First-principles data

compound	space group	case	theory	remark	result
Al2MgSiN4	I-42m, no. 121	-	DFT-r2SCAN	-	density ρ 3.21 g/cm3; E_compound − E_competing phases 43 meV/atom; E_coh 5.55 eV per atom
(001) δ′-dititanium nitride surface	-	terminated by Ti over N	DFT-r2SCAN	-	WF 3.59 eV
MnPbLiCl6	P-31c, no. 163	-	r2SCAN+U	-	cell volume per atom 24.3 Å^3/atom
Mg4Sb2O	I4/mmm, no. 139	-	DFT-r2SCAN	-	formation energy per atom -1.12 eV per atom
CsHgSbCl6	P312	-	DFT-HSE06	-	computed bandgap energy 3.48 eV
AcPdPt2Ga2	P-3m1	-	DFT-r2SCAN	-	absorption cross section per particle volume (C_abs/V) for a small sphere immersed in water, 400 to 700 nm 23 μm²/μm³; absorption cross section per particle volume (C_abs/V) for a small sphere immersed in water, 700 to 1350 nm 4.3 μm²/μm³
tetragonal Ta3B2(111) deposited on orthorhombic Bi2GeO5(110)	-	-	r2SCAN+rVV10	-	shortest nearest-neighbour distance across the interface 1.90 angstrom; interface dipole 1.24 eV
AlNi5Sb	P4/mmm, no. 123	-	DFT-r2SCAN	-	3d-projected electron count per Ni site in the occupied bands 8.9; occupied Ni 3d band center relative to the Fermi level -1.90 eV; 3p-projected electron count per Al site in the occupied bands 2.5; occupied Al 3p band center relative to the Fermi level -4.18 eV; 5s-projected electron count per Sb site in the occupied bands 1.6; occupied Sb 5s band center relative to the Fermi level -10.41 eV
Al2In2AsSb3	P-4m2, no. 115	-	PBE0	-	computed lowest direct band-gap energy E_dir 1.508 eV
AlNb6Ta	I4/mmm, no. 139	-	linear response in r2SCAN	-	electron-phonon coupling strength 0.99
AgPd2Hf	P4/mmm, no. 123	-	r2SCAN+D3(BJ)-ATM+SOC	-	DOS within ~0.2 eV of E_F 0.713 states/eV per atom; ⟨v_F⟩ 3.976 10⁵ m/s
GaZr2N	P63/mmc, no. 194	-	DFT-r2SCAN	metallic, and in good metals electrons carry most of the heat	electronic thermal conductivity from the Wiedemann–Franz law at room temperature 25 W/m-K; K/G 1.58; longitudinal sound velocity 6.47 km/s; transverse acoustic velocity 3.79 km/s; average sound speed v_avg 4.20 km/s; Debye temp. 496 K; amorphous limit of the lattice thermal conductivity 1.2 W/m-K
ordered AgSe0.25S0.75	Pm, no. 6	-	DFT-r2SCAN	doubtful: the cell and its end members may not have kept one structure	mixing enthalpy with respect to C2/m AgSe and C2/m AgS 3.497 meV/atom
(20-3) AsSe2 surface	C2, no. 5	-	DFT-r2SCAN	-	E_surf 0.35 J/m²
β-MoGe2	I4/mmm	+3% uniaxial strain along [100], other dimensions held	DFT-r2SCAN	-	mean nearest-neighbor separation 2.672 angstrom; distance from molybdenum to the closest atom in its first coordination shell 2.725 angstrom; longest Mo–X distance (X = first-shell neighbor) 2.773 angstrom
phenanthrene (C14H10)	-	pressure: 1 GPa	HSE06+BSE	-	binding energy E_bind of the lowest momentum-direct exciton 0.997 eV
amorphous La50Ti31Ta19 oxide	-	-	r2SCAN with HSE06's shift	a learned potential made the glass	computed Tauc band gap 4.61 eV; index of refraction at 633 nm 2.132
WScN3	P21/m, no. 11	-	DFT-r2SCAN	-	convex hull distance ΔE_hull 4 meV/atom; E_coh 6.42 eV per atom; density ρ 6.48 g/cm3; heat of formation with spin-orbit effects included -1.138 eV per atom
ordered Mg0.5Hg0.5O	R-3m, no. 166	-	DFT-r2SCAN	-	5d-projected electron count per Hg site in the occupied bands 9.6; band center ε_5d − E_VBM of occupied Hg states -6.63 eV; 2p-projected electron count per O site in the occupied bands 5.3; band center ε_2p − E_VBM of occupied O states -1.93 eV
CrZr6Te2	P-62m, no. 189	-	DFT-r2SCAN	-	cell volume per atom 21.8 Å^3/atom
W5Ta3	Im-3m, no. 229	-	DFT-PBEsol	without LO-TO splitting	highest optical phonon frequency at Γ 214 cm-1
BaRhSn	P4/nmm	-	DFT-r2SCAN	-	D(E_F) 0.86 per eV per atom
Ir2YBa3O9	P-3m1, no. 164	-	DFT-r2SCAN	-	single-crystal elastic constant C11 268 GPa; single-crystal elastic constant C12 111 GPa; single-crystal elastic constant C13 113 GPa; single-crystal elastic constant C33 252 GPa; single-crystal elastic constant C44 84.3 GPa; single-crystal elastic constant C14 -8.3 GPa
(010) ordered Hf0.875Zr0.125O2 surface	P1, no. 1	-	DFT-r2SCAN	-	E_surf 1.44 J/m²